r2SCAN+rVV10 gives a-Nb$_{0.78}$Ga$_{0.15}$Ti$_{0.07}$O$_{x}$ (remark: a learned potential made the glass; the cells have voids) a constant-volume specific heat (harmonic approximation, 500 K) of 0.588 kJ/(kg K) and a constant-volume specific heat (harmonic approximation, 600 K) of 0.610 kJ/(kg K).
r2SCAN predicts that ReO$_{2}$ [Pbcn] has a magnetization M of 0.0 μ_B/atom.
r2SCAN+rVV10 gives F-43m InP(111)B on P63/mmc MnTe(0001) a W$_{sep}$ of 0.88 J m-2, a d$_{min}$ (film–substrate) of 2.45 Å and an interface dipole barrier of 0.36 eV.
r2SCAN+U predicts that a neutral V$_{\mathrm{Sr}}$ center in SrCrSi$_{4}$O$_{10}$ [P4/ncc] (Sr-rich) has an energy of formation of 8.0 eV.
r2SCAN+U predicts that TlTiF4 [C2/c] has a formation energy relative to the convex hull of 0.0 meV atom⁻¹, a mass density of 5.85 g cm⁻³ and a formation enthalpy with spin-orbit coupling of -3.122 eV atom⁻¹.
r2SCAN predicts that Zr$_{4}$CN [Cmmm] (-2% biaxial strain in the (010) plane) has a frequency of the lowest Γ-point optical mode (negative values denote imaginary frequencies) of 57.59 cm^-1.
r2SCAN+U and HSE06 predicts that Zn$_{2}$V$_{3}$O$_{8}$ [P1] (remark: signs depend on the cell's orientation) has a piezoelectric constant d31 of 1.4 pC/N, a piezoelectric constant d32 of 1.4 pC/N, a piezoelectric constant d33 of -1.6 pC/N, a piezoelectric constant d34 of -0.1 pC/N, a piezoelectric constant d35 of -5.0 pC/N and a piezoelectric constant d36 of 0.5 pC/N.
r2SCAN predicts that BiNiIO$_{6}$ [P$\bar{3}$1c] has an rms vibrational amplitude of bismuth along a single axis at T = 0 K of 0.032 Å, an rms vibrational amplitude of nickel along a single axis at T = 0 K of 0.039 Å, an rms vibrational amplitude of iodine along a single axis at T = 0 K of 0.029 Å and an rms vibrational amplitude of oxygen along a single axis at T = 0 K of 0.057 Å.
r2SCAN+rVV10 gives Ba$_{6}$SrZr(BO$_{3}$)$_{6}$ [R$\bar{3}$] a G of 35 GPa and an E of 92 GPa.
HSE06, as a correction to r2SCAN+rVV10 predicts that a (100) slab of BiInTe [Pnma] has a surface HSE06 ionization potential of 5.42 eV and a surface EA (HSE06) of 4.46 eV.
r2SCAN gives ScIr2 [P63/mmc] a R(450 nm) of 64 %, a R(550 nm) of 65 %, a R(633 nm) of 66 % and a R(650 nm) of 65 %.
r2SCAN gives ZrRuZn11 [C2/m] a bare intraband plasma frequency ħω_p of 3.81 eV, a minimum Drude plasma frequency over polarization directions of 3.44 eV, a lowest bulk plasmon energy of 13.71 eV, a −ε$_{1}$/ε$_{2}$ at 633 nm of 0.08, a solar energy absorption of an opaque layer of 39 % and a VLT (10 nm film) of 22 %.